First-principles data

Compound  Symmetry  Method  Optical dielectric constant (real part, 633 nm)  Imaginary part of the relative permittivity at 633 nm
NaLiBaSn  F-43m  DFT-r2SCAN  6.9  12